{"compound": "K5SrNbP4", "space_group": "Cc", "method": "hybrid DFT (HSE06)", "calculated band gap [eV]": 1.96}
{"compound": "LaRh2GeN", "space_group": "Cmcm", "method": "hybrid DFT (HSE06)", "calculated band gap [eV]": 0.00}